Calculated properties

r²SCAN+rVV10 shifted to the HSE06 gap predicts that thallium beryllium gallium chloride (TlBeGaCl₄) in P2₁/m has a refractive index at 589 nm (along b) of 2.03, a refractive index at 589 nm (along a) of 2.07 and a refractive index at 589 nm (perpendicular to the ab plane) of 2.08.